PBE+D3 gives Al3P2As (space group P3m1) a unit-cell volume (6 atoms) of 128.5 Å³ and a volume per atom of 21.41 Å³.